Calculations on Mn3Cu2O8 [C2/m, monoclinic] with hybrid DFT (HSE06) yield a volume of the unit cell of 261.0 Å³ and a number of formula units Z of 2.
With DFT (r2SCAN), we obtain for PtYSi2 [Cmcm, orthorhombic] a unit cell volume (Z = 4) of 289.0 Å³.
Calculations on Li8Hg [I4/mmm] with DFT (PBEsol) yield a conventional cell volume (18 atoms) of 331.2 Å³.
Calculations on NbLaBa2O6 [Fm-3m, cubic] with DFT (PBEsol) yield a cell volume V of 645.2 Å³, a number of formula units Z of 4 and a volume per atom of 16.13 Å³.
Calculations on CaLaMgZn [P4mm] with DFT (r2SCAN) yield a unit cell volume of 113.9 Å³ and a number of atoms in the cell of 4.
With DFT (r2SCAN), we obtain for beta-AuTi3 a cell volume V (Z = 2) of 131.8 Å³.
Calculations on ReSi [P2_13, cubic] with DFT-LDA yield a volume of the conventional unit cell (Z = 4) of 106.1 Å³.
With GFN1-xTB (tight binding), we obtain for W3S5Se [Cm, monoclinic] a unit cell volume (Z = 2) of 309.7 Å³.
With DFT (r2SCAN), we obtain for GeSi5 [Imm2, orthorhombic] a cell volume V of 245.9 Å³ and a number of formula units Z of 2.
Calculations on RhCr3N [Pm-3m, cubic] with DFT (r2SCAN) yield a unit cell volume (5 atoms) of 60.60 Å³ and a volume per atom of 12.12 Å³.
With MACE-MPA-0 (machine-learned potential), we obtain for ScYNa2Te4 [P2/m, monoclinic] a cell volume V (Z = 1) of 246.9 Å³.
With r2SCAN+rVV10, we obtain for TaCuNa2Te4 [I222, orthorhombic] a volume of the conventional unit cell of 484.6 Å³ and a number of formula units Z of 2.